Q: What does r2SCAN+rVV10 give for V3Te2 (I4/mmm)?
A: The slope of ω(P) for the highest-energy phonon is 7.1 cm-1/GPa, the Grüneisen constant of the highest-frequency vibration is 0.98, the minimum phonon Gruneisen parameter with a low-frequency cutoff of 50 cm-1 is 0.27 and the K is 41 GPa.

Task: estimate the r2SCAN+rVV10 result for SrAs (P-62m).
Answer: slope of ω(P) for the highest-energy phonon 6.2 cm-1/GPa, Grüneisen constant of the highest-frequency vibration 1.15, minimum phonon Gruneisen parameter with a low-frequency cutoff of 50 cm-1 0.2 and K 45 GPa

Task: estimate the r2SCAN+rVV10 result for GeAs4Se8 (F-43m).
Answer: slope of ω(P) for the highest-energy phonon 5.6 cm-1/GPa, Grüneisen constant of the highest-frequency vibration 0.86, minimum phonon Gruneisen parameter with a low-frequency cutoff of 50 cm-1 0.0 and K 40 GPa

Q: What does r2SCAN give for Sr4Sn3O10 (#139)?
A: The slope of ω(P) for the highest-energy phonon is 7.4 cm-1/GPa, the Grüneisen constant of the highest-frequency vibration is 1.43, the minimum phonon Gruneisen parameter with a low-frequency cutoff of 50 cm-1 is 0.33 and the K is 147 GPa.

Task: estimate the r2SCAN result for α-Li3N.
Answer: slope of ω(P) for the highest-energy phonon 20.6 cm-1/GPa, Grüneisen constant of the highest-frequency vibration 1.70, minimum phonon Gruneisen parameter with a low-frequency cutoff of 50 cm-1 -0.22 and K 56 GPa

Task: estimate the r2SCAN result for ThCu2 (P6/mmm).
Answer: slope of ω(P) for the highest-energy phonon 3.5 cm-1/GPa, Grüneisen constant of the highest-frequency vibration 1.81, minimum phonon Gruneisen parameter with a low-frequency cutoff of 50 cm-1 1.0 and K 98 GPa

Task: estimate the r2SCAN+U result for Nd3FeO6 (#36).
Answer: slope of ω(P) for the highest-energy phonon 3.5 cm-1/GPa, Grüneisen constant of the highest-frequency vibration 0.73, minimum phonon Gruneisen parameter with a low-frequency cutoff of 50 cm-1 0.1 and K 135 GPa

Q: What does r2SCAN give for Co3Pt5 (Cmmm)?
A: The slope of ω(P) for the highest-energy phonon is 2.2 cm-1/GPa, the Grüneisen constant of the highest-frequency vibration is 2.20, the minimum phonon Gruneisen parameter with a low-frequency cutoff of 50 cm-1 is 1.1 and the K is 223 GPa.

Task: estimate the r2SCAN result for A15 Cr3Si.
Answer: slope of ω(P) for the highest-energy phonon 5.3 cm-1/GPa, Grüneisen constant of the highest-frequency vibration 1.81, minimum phonon Gruneisen parameter with a low-frequency cutoff of 50 cm-1 0.49 and K 142 GPa

Q: What does r2SCAN give for YPt2Sn (#194)?
A: The slope of ω(P) for the highest-energy phonon is 2.6 cm-1/GPa, the Grüneisen constant of the highest-frequency vibration is 2.03, the minimum phonon Gruneisen parameter with a low-frequency cutoff of 50 cm-1 is 1.2 and the K is 139 GPa.

Q: What does r2SCAN+U give for orthorhombic YFeO3 (Pnma)?
A: The slope of ω(P) for the highest-energy phonon is 5.0 cm-1/GPa, the Grüneisen constant of the highest-frequency vibration is 1.49, the minimum phonon Gruneisen parameter with a low-frequency cutoff of 50 cm-1 is 0.74 and the K is 193 GPa.

Task: estimate the r2SCAN result for krieselite (Al2GeO4F2).
Answer: slope of ω(P) for the highest-energy phonon 5.4 cm-1/GPa, Grüneisen constant of the highest-frequency vibration 0.89, minimum phonon Gruneisen parameter with a low-frequency cutoff of 50 cm-1 -0.03 and K 145 GPa